1. GaPoBr in P2₁/c, gallium-site neodymium, optimal growth conditions for forming the defect: r2SCAN+rVV10 with HSE06 band edges formation energy with the Fermi level at midgap 2.04 eV
2. GeO in Pca2₁, germanium-site arsenic, optimal growth conditions for forming the defect: r2SCAN+rVV10 with HSE06 band edges (remark: further charges may be stable) formation energy with the Fermi level at midgap 1.91 eV